Simulation summary

orthorhombic Li₂CsI₂Cl in Cmcm by r2SCAN+rVV10 -> calculated spin-orbit-corrected direct band-gap energy 4.52 eV
rhombohedral Al₇Te₁₀ (aluminum telluride) in R32 by r2SCAN+rVV10 -> calculated spin-orbit-corrected direct band-gap energy 1.68 eV